| Crystal | Space group | Functional | Conventional cell volume (12 atoms) [Å³] |
|---|---|---|---|
| Ge1 Si3 Ta2 | Amm2 | hybrid DFT (HSE06) | 178.4 |